We ran r²SCAN with HSE06 band edges on B vacancy in YBS3O12 in C2/c (remark: further charges may be stable) and found that its zero-phonon line energy E_ZPL for capture of an electron by the defect with charge -2 is 3.40 eV, its relaxation energy E_rel (electron capture, initial charge -2) is 1.75 eV, its average vibrational quantum for electron capture by a centre of charge -2 is 99 meV, its classical barrier for nonradiative electron capture in the -2 charge state is 0.39 eV, its E_em (radiative e⁻ capture, initial charge -2) is 1.65 eV and its emission FWHM at 300 K for electron capture in charge state -2 is 1.00 eV.
We ran r²SCAN with HSE06 band edges on Li on the Cd site in Li₂CdSiS₄ in Pmn2₁, no. 31 and found that its zero-phonon line energy E_ZPL for capture of an electron by the defect with charge 0 is 2.97 eV, its relaxation energy E_rel (electron capture, initial charge 0) is 0.70 eV, its average vibrational quantum for electron capture by a centre of charge 0 is 44 meV, its lower bound on the electron–phonon coupling strength (Huang–Rhys S) for electron capture at defect charge 0 is 16.0, its classical barrier for nonradiative electron capture in the 0 charge state is 1.84 eV and its E_em (radiative e⁻ capture, initial charge 0) is 2.27 eV.
We ran r²SCAN with HSE06 band edges on a N-for-O substitution in La₂MgNiO₆ in R3̄, no. 148 and found that its E_ZPL (hole capture, initial charge -1) is 1.93 eV, its Franck-Condon shift d_FC for capture of a hole by a center of charge -1 is 0.55 eV, its average phonon energy ⟨ħω⟩ for hole trapping at a defect of charge -1 is 49 meV, its lower bound on the Huang–Rhys factor S for hole capture in charge state -1 is 11.4 and its emission peak energy for radiative hole capture in charge state -1 is 1.38 eV.
When a Se vacancy in CuBSeS in Cc, no. 9 is calculated with r²SCAN with HSE06 band edges, the zero-phonon line energy E_ZPL for capture of an electron by the defect with charge 0 is 1.23 eV, the relaxation energy E_rel (electron capture, initial charge 0) is 0.20 eV, the E_em (radiative e⁻ capture, initial charge 0) is 1.03 eV and the emission FWHM at 300 K for electron capture in charge state 0 is 0.27 eV.
When a Ba vacancy in Ba₄TiSb₄ in P4₂/nmc, no. 137 is calculated with r²SCAN+rVV10 with HSE06 band edges, the zero-phonon line energy E_ZPL for capture of an electron by the defect with charge +2 is 0.70 eV, the relaxation energy E_rel (electron capture, initial charge +2) is 0.34 eV, the average vibrational quantum for electron capture by a centre of charge +2 is 11 meV, the lower bound on the electron–phonon coupling strength (Huang–Rhys S) for electron capture at defect charge +2 is 32.0, the classical barrier for nonradiative electron capture in the +2 charge state is 0.09 eV and the E_em (radiative e⁻ capture, initial charge +2) is 0.35 eV.
When a Ni-for-Mg substitution in Mg₂Al₂S₅ in P3̄m1, no. 164 is calculated with r²SCAN+rVV10 with HSE06 band edges, the zero-phonon line energy E_ZPL for capture of an electron by the defect with charge +1 is 2.35 eV, the relaxation energy E_rel (electron capture, initial charge +1) is 0.64 eV, the average vibrational quantum for electron capture by a centre of charge +1 is 37 meV, the lower bound on the electron–phonon coupling strength (Huang–Rhys S) for electron capture at defect charge +1 is 17.3, the classical barrier for nonradiative electron capture in the +1 charge state is 1.15 eV and the E_em (radiative e⁻ capture, initial charge +1) is 1.71 eV.
We ran r²SCAN+rVV10 with HSE06 band edges on an O vacancy in Sn₃O₄ in P2₁/c, no. 14 (site 4e at 0.23 0.68 0.5) (remark: further charges may be stable) and found that its zero-phonon line energy E_ZPL for capture of an electron by the defect with charge +1 is 1.64 eV, its relaxation energy E_rel (electron capture, initial charge +1) is 0.73 eV, its average vibrational quantum for electron capture by a centre of charge +1 is 37 meV, its classical barrier for nonradiative electron capture in the +1 charge state is 0.28 eV, its E_em (radiative e⁻ capture, initial charge +1) is 0.91 eV and its emission FWHM at 300 K for electron capture in charge state +1 is 0.49 eV.
When N on Te's site in ZnAl2Te4 in I-4 is calculated with r²SCAN+rVV10 with HSE06 band edges (remark: further charges may be stable), the zero-phonon line energy E_ZPL for capture of an electron by the defect with charge 0 is 1.98 eV, the relaxation energy E_rel (electron capture, initial charge 0) is 0.34 eV, the average vibrational quantum for electron capture by a centre of charge 0 is 22 meV, the lower bound on the electron–phonon coupling strength (Huang–Rhys S) for electron capture at defect charge 0 is 15.5, the classical barrier for nonradiative electron capture in the 0 charge state is 1.95 eV and the E_em (radiative e⁻ capture, initial charge 0) is 1.63 eV.
We ran r²SCAN+rVV10 with HSE06 band edges on a Fe-for-Al substitution in Al₂BiSb in I4̄2d, no. 122 and found that its zero-phonon line energy E_ZPL for capture of an electron by the defect with charge 0 is 0.68 eV, its relaxation energy E_rel (electron capture, initial charge 0) is 0.07 eV, its E_em (radiative e⁻ capture, initial charge 0) is 0.61 eV and its emission FWHM at 300 K for electron capture in charge state 0 is 0.14 eV.
When a Cl-for-O substitution in Sc₂(SeO₃)₂(SeO₄) in P2₁/c, no. 14 (site 4e at 0.23 0.53 0.48) is calculated with r²SCAN with HSE06 band edges, the zero-phonon line energy E_ZPL for capture of an electron by the defect with charge +1 is 3.13 eV, the relaxation energy E_rel (electron capture, initial charge +1) is 1.78 eV, the average vibrational quantum for electron capture by a centre of charge +1 is 48 meV, the lower bound on the electron–phonon coupling strength (Huang–Rhys S) for electron capture at defect charge +1 is 37.4, the classical barrier for nonradiative electron capture in the +1 charge state is 0.26 eV and the E_em (radiative e⁻ capture, initial charge +1) is 1.35 eV.